Simulation summary

| Compound | Symmetry | Theory | Result |
|---|---|---|---|
| MgCo4Ga5 | P4/mmm | r²SCAN | Co–Ga nearest-neighbor distance 2.47 Å; Mg–Mg nearest-neighbor distance 2.88 Å |
| monoclinic Pb2Cu2Br7 | #12 | r²SCAN+rVV10 | Cu–Br nearest-neighbor distance 2.39 Å; Pb–Br nearest-neighbor distance 2.98 Å |
| orthorhombic BaGe6N8 | #44 | r²SCAN | Ge–N nearest-neighbor distance 1.79 Å; Ba–N nearest-neighbor distance 2.82 Å |
| tetragonal Hf2TiZn | #123 | r²SCAN | Hf–Zn nearest-neighbor distance 2.88 Å; Hf–Ti nearest-neighbor distance 2.95 Å |
| Nb2NiB3 | Fmmm | r²SCAN | B–B nearest-neighbor distance 1.79 Å; Ni–B nearest-neighbor distance 1.98 Å; Nb–B nearest-neighbor distance 2.41 Å; Nb–Ni nearest-neighbor distance 2.52 Å |
| monoclinic Ca2Ag2Al | #12 | r²SCAN | Ag–Al nearest-neighbor distance 2.62 Å; Ca–Ag nearest-neighbor distance 3.14 Å |
| monoclinic Fe2V(PO4)3 | #15 | r²SCAN+U | P–O nearest-neighbor distance 1.51 Å; Fe–O nearest-neighbor distance 1.90 Å; V–O nearest-neighbor distance 2.04 Å |
| monoclinic Eu3P3N7 | #13 | r²SCAN | P–N nearest-neighbor distance 1.59 Å; Eu–N nearest-neighbor distance 2.46 Å |
| orthorhombic ScRhAl2 | #62 | r²SCAN | Rh–Al nearest-neighbor distance 2.46 Å; Sc–Rh nearest-neighbor distance 2.65 Å |
| orthorhombic Co7Ni3 | #38 | r²SCAN | Co–Ni nearest-neighbor distance 2.44 Å; Ni–Ni nearest-neighbor distance 2.44 Å; Co–Co nearest-neighbor distance 2.45 Å |
| orthorhombic Ni2Pt3Cu3 | #71 | r²SCAN | Ni–Pt nearest-neighbor distance 2.53 Å; Ni–Cu nearest-neighbor distance 2.55 Å; Pt–Cu nearest-neighbor distance 2.62 Å |
| tetragonal Ac2Sc2Si2C | #139 | r²SCAN | Sc–C nearest-neighbor distance 2.27 Å; Ac–C nearest-neighbor distance 2.72 Å; Sc–Si nearest-neighbor distance 3.00 Å |
| triclinic C13H17Cl2N5O2Pt | #2 | r²SCAN+rVV10 | O–H nearest-neighbor distance 0.99 Å; N–H nearest-neighbor distance 1.05 Å; C–H nearest-neighbor distance 1.08 Å; N–N nearest-neighbor distance 1.33 Å; C–N nearest-neighbor distance 1.35 Å; Pt–N nearest-neighbor distance 1.96 Å |
| monoclinic Mg8PdCu2 | #12 | r²SCAN | Mg–Cu nearest-neighbor distance 2.65 Å; Mg–Pd nearest-neighbor distance 2.71 Å |
| monoclinic NaCuSnS3 | #11 | r²SCAN | Cu–S nearest-neighbor distance 2.28 Å; Sn–S nearest-neighbor distance 2.52 Å; Na–S nearest-neighbor distance 2.78 Å |
| La12MgGe5 | Immm | r²SCAN | Ge–Ge nearest-neighbor distance 2.53 Å; La–Ge nearest-neighbor distance 3.06 Å; La–Mg nearest-neighbor distance 3.55 Å |